{"compound": "zirconium tungstate", "space_group": "P-31c", "system": "wavelength: 213, thickness: 1000, diameter: 30, bias: 2, gap: HSE06, bands: semilocal", "method": "AMSET (on r2SCAN's bands)", "μ_e in the photodiode [cm2/V·s]": 28.1, "hole mobility in the photodiode [cm2/V·s]": 1.8}
{"compound": "RuAs4", "space_group": "P2_1/c", "system": "wavelength: 980, thickness: 1000, diameter: 20, bias: 1, gap: HSE06, bands: hse06", "method": "AMSET (on HSE06's bands)", "μ_e in the photodiode [cm2/V·s]": 330.2, "hole mobility in the photodiode [cm2/V·s]": 367.6}